Formula & Symmetry & Functional & Calculated E$_{gap}$ [eV] \\
\hline
rhombohedral magnesium cyanamide & R$\bar{3}$m & DD-r2SCANH & 6.64 \\